{"formula": "cubic TiN(100)/pyrite-type PdSb2(100) junction", "xc": "r2SCAN+rVV10", "work of interfacial separation [J m⁻²]": 1.07, "shortest film–substrate distance [Å]": 2.84, "work function difference (film minus the substrate) [eV]": -1.82}
{"formula": "PuPtH6", "sg": "R-3m", "xc": "r2SCAN", "computed band gap E_g [eV]": 0.00}
{"formula": "R-3c AlF3(10-14) on Ia-3 Sc2O3(110)", "xc": "r2SCAN+rVV10 with HSE06 band edges", "valence band discontinuity ΔE_v (positive if higher in the film) [eV]": -2.88, "conduction band discontinuity ΔE_c (positive if higher in the film) [eV]": 2.18}
{"formula": "boron impurity on the Si site at the C49 TiSi2(010)/Si(001) interface", "case": "impurity sheet density 1.69×10¹⁴ cm⁻²", "xc": "r2SCAN", "remark": "another sort of site lies lower; the contact is strongly strained; an idealized interface; this method failed its lab check", "relative energy E_rel on an interior Si lattice site (main interface site taken as zero) [eV]": 0.58, "energy at the substitutional site in the sixth Si atomic layer relative to the main interface site [eV]": 0.44, "E_rel (substitutional, Si atomic layer 3, main interface site = 0) [eV]": 0.11, "substitutional impurity energy in the second atomic plane of silicon, referenced to the principal interface site [eV]": 0.00, "energy with respect to the main interfacial site when replacing Si in the first atomic layer of silicon [eV]": 0.13, "energy difference, interfacial interstitial minus principal interface site [eV]": -0.92}
{"formula": "α-N", "sg": "Pa-3", "xc": "r2SCAN+rVV10", "volume per atom [Å³/atom]": 20.5}
{"formula": "CdScS2", "sg": "R-3m", "case": "at the lattice parameters of MgScS2", "xc": "PBEsol", "wavenumber of the lowest-lying optical phonon at the Brillouin zone centre (negative if imaginary) [cm^-1]": 127.7}
{"formula": "MnPd10", "sg": "C2/m", "case": "(001) face, 11.8-Å-thick slab", "xc": "PBEsol", "surface energy σ [J m⁻²]": 2.04}
{"formula": "diamond cubic Si", "sg": "Fd-3m", "case": "Zn on Si's site next to a vacancy of Si", "xc": "HSE06", "remark": "shallow levels aren't counted", "highest charge state in which the defect is stable [e]": 0, "most negative stable charge state [e]": -2}
{"formula": "MgAg2Zn2", "sg": "C2/m", "xc": "r2SCAN", "V_zz(Zn) [×10²¹ V/m²]": -1.20, "zinc electric field gradient (EFG) asymmetry parameter": 0.10, "abs(C_Q) for Zn [MHz]": 3.53, "maximum zinc nuclear quadrupole resonance (NQR) frequency [MHz]": 1.06}
{"formula": "MgIn2GeN4", "sg": "I-42m", "xc": "PET-MAD-S 1.6+D3(BJ) (machine-learned potential)", "wavenumber of the lowest-lying optical phonon at the Brillouin zone centre (negative if imaginary) [cm^-1]": 143.6, "average lattice thermal conductivity at 300 K [W m-1 K-1]": 60.93, "κ_lat ⊥ c at 300 K [W m-1 K-1]": 63.21, "c-axis phonon thermal conductivity κ_ph at T = 300 K [W m-1 K-1]": 56.37, "κ_l,avg (300 K, no isotope scattering) [W m-1 K-1]": 63.41}
{"formula": "Sr4Pd", "sg": "Pm-3m", "xc": "r2SCAN", "Re(ε) at 633 nm": -8.2, "ε″(633 nm)": 4.9}
{"formula": "cesium lithium sulfate", "sg": "F-43m", "xc": "PBEsol", "remark": "doubtful", "harmonic average of the effective mass of holes over crystal directions [m₀]": 2.802}